First-principles data

Q: What does EAM (force field) give for W3Ta4Mo5 (Imm2, no. 44)?
A: The cell volume (24 atoms) is 393.4 Å³.

Q: What does r2SCAN give for KIr4B4 (I4/m, no. 87)?
A: The unit-cell volume (Z = 2) is 231.1 Å³.

Task: estimate the PBE result for Ga5AsSb4 (I-4m2, no. 119).
Answer: volume of the conventional unit cell (20 atoms) 574.4 Å³

Task: estimate the r2SCAN+rVV10 result for gallium monobromide (Fm-3m, no. 225).
Answer: cell volume V (Z = 4) 237.9 Å³

Q: What does r2SCAN give for Ti3WRu4 (Im-3m)?
A: The volume of the unit cell (16 atoms) is 232.3 Å³.

Q: What does rVV10 give for Ge2Ga2Te5 (P-3m1)?
A: The cell volume is 257.0 Å³ and the number of atoms in the cell is 9.

Task: estimate the r2SCAN+SOC result for Tl2BC2 (I4/mmm, no. 139).
Answer: cell volume 152.7 Å³, number of atoms in the cell 10 and volume per atom 15.27 Å³

Q: What does r2SCAN give for AgCaLaTeO6 (F-43m, no. 216)?
A: The volume of the unit cell is 560.2 Å³, the number of atoms in the cell is 40 and the volume per atom is 14.01 Å³.

Task: estimate the MACE-MPA-0 (machine-learned potential) result for LaY5Sc2O12 (P1, no. 1).
Answer: cell volume (20 atoms) 296.8 Å³ and volume per atom 14.84 Å³

Q: What does r2SCAN give for CePd2Al3 (P6/mmm, no. 191)?
A: The unit cell volume (6 atoms) is 108.7 Å³.

Task: estimate the LDA result for NbS2 (P63mc).
Answer: unit-cell volume (6 atoms) 109.5 Å³

Q: What does rev-vdW-DF2 give for Zr3Ta3C4Ge2 (P3m1, no. 156)?
A: The volume of the conventional unit cell is 210.2 Å³ and the number of atoms in the cell is 12.

Q: What does r2SCAN give for Pb2AlNbO6 (Fm-3m, no. 225)?
A: The unit cell volume (Z = 4) is 482.9 Å³.

Q: What does HSE06 give for Pt2NiPdAu2Ga2 (P4mm, no. 99)?
A: The unit-cell volume (Z = 1) is 118.6 Å³.

Q: What does PET-OMat-S (machine-learned potential) give for KInP2S7 (C2, no. 5)?
A: The volume of the unit cell is 606.2 Å³ and the number of atoms in the cell is 22.

Task: estimate the r2SCAN+U result for Sr2Co2O5 (Pm, no. 6).
Answer: unit-cell volume (Z = 2) 244.3 Å³ and volume per atom 13.57 Å³

Q: What does r2SCAN give for Ba4CaAl5Sn (P-6m2, no. 187)?
A: The cell volume V (Z = 1) is 338.5 Å³.

Q: What does r2SCAN give for CrGa2 (P4/mmm, no. 123)?
A: The unit cell volume is 48.21 Å³ and the number of formula units Z is 1.

Q: What does rMS-RPBEl give for BeCd3Te4 (I-42m, no. 121)?
A: The unit cell volume (Z = 2) is 512.4 Å³.

Task: estimate the SevenNet-l3i5 (machine-learned potential) result for NbReB (Fmmm, no. 69).
Answer: conventional cell volume (24 atoms) 304.4 Å³

Task: estimate the MACE-MPA-0 (machine-learned potential) result for NaInO2 (R3m).
Answer: cell volume (hexagonal axes) 158.7 Å³, number of atoms in the cell 12 and volume per atom 13.23 Å³

Q: What does r2SCAN+rVV10 give for MgCdTe2 (P-4m2)?
A: The volume of the unit cell (4 atoms) is 136.0 Å³ and the volume per atom is 33.99 Å³.

Q: What does PBE+D3(BJ) give for Sb10S3 (R-3m, no. 166)?
A: The cell volume (hexagonal axes) is 1053 Å³, the number of atoms in the cell is 39 and the volume per atom is 27.00 Å³.

Q: What does BEEF-vdW give for Ti2Al3Pt3 (Pmmn, no. 59)?
A: The cell volume V (16 atoms) is 249.9 Å³.